Calculated properties

SiPb in Iba2 by LDA → volume of the conventional unit cell (Z = 8) 401.3 Å³, volume per atom 25.08 Å³